DFT results

At the PET-OMat-S+D3(BJ) (machine-learned potential) level, hexagonal ZnS (shear strain of +4.5% between the [1-100] and [0001] directions) shows an energy relative to the unstrained structure of 3.463 meV per atom and a shear stress τ of 1.266 GPa.

At the DFT-r2SCAN level, NdCo2Al8 (space group Pbam) shows an elastic tensor component C44 of 91.4 GPa, an elastic tensor component C55 of 86.3 GPa and an elastic tensor component C66 of 74.7 GPa.

At the DFT-r2SCAN level, Bi6RuO12 (space group P-1) shows a largest sphere-integrated spin magnetisation of 1.06 μB.

According to r2SCAN+rVV10, LaNdMn2As2Te2 (space group P21/m, monoclinic) has a shear modulus G of 31 GPa and a modulus of elasticity in tension of 80 GPa.

At the r2SCAN+rVV10 level, Y6Pt2Te3Se (space group C2/m, monoclinic) shows an ε″ (interband, 0.5 eV) of 48, an ε″ (interband, 0.75 eV) of 29, an ε″ (interband, 1 eV) of 16, an ε″ (interband, 1.25 eV) of 8.1, an ε″ (interband, 1.5 eV) of 4.3 and an ε″ (interband, 2 eV) of 4.3.

At the r2SCANh level, orthorhombic Ga2Se3 shows a formation enthalpy of -0.73 eV/atom. As measured, Ga2Se3 (cubic, F-43m) has a formation enthalpy of -0.8474 eV/atom (298 K).

At the DFT-r2SCAN level, X1-Lu2SiO5 (evaluated at temperature T = 600 K) shows a phonon thermal conductivity of 2.1 W/m-K, a kL (no isotope scattering) of 2.1 W/m-K, a phonon thermal conductivity for a grain size of 100 nm of 1.8 W/m-K, a lattice thermal diffusivity αL of 0.69 mm²/s, a CV per unit volume of 3.08 MJ/(m³ K) and an anharmonic phonon line width in % of frequency (heat-capacity-weighted average) of 4.1.

According to DD-RSH-CAM, H in an interstitial position (H_i) in BaSr2O3 (space group Immm, orthorhombic) has a (+/-) charge transition level above the VBM of 3.98 eV and a (+/-) charge transition level below the CBM of 1.41 eV.

At the DFT-r2SCAN level, CsPdF3 (space group Pm-3m, cubic) shows a largest phonon frequency in the Brillouin zone of 431 1/cm, a frequency of the highest longitudinal optical (LO) mode at the Γ point of 431 1/cm, a phonon band centre of 190 1/cm, a Debye temperature θD from the average phonon frequency of 365 K, a widest gap in the phonon density of states of 44 1/cm and an energy of zero-point lattice vibrations of 35.4 meV per atom.

According to r2SCAN shifted to the HSE06 gap, In2NpCl3F3 (space group Amm2) has a RI at 589 nm (along a) of 2.29, a RI at 589 nm (along b) of 1.89 and a n (E ∥ c, λ = 589 nm) of 2.18.

At the DFT-r2SCAN level, YAl2N3 (space group Cmc21, orthorhombic) shows a net magnetic moment μ of 0.00 Bohr magnetons per atom.

At the DFT-r2SCAN level, TiTaNbMo (space group Imm2, orthorhombic) shows an average partial charge on titanium by Bader partitioning of 1.01 e, an average partial charge on tantalum by Bader partitioning of -0.03 e, an average partial charge on niobium by Bader partitioning of -0.01 e and an average partial charge on molybdenum by Bader partitioning of -0.97 e.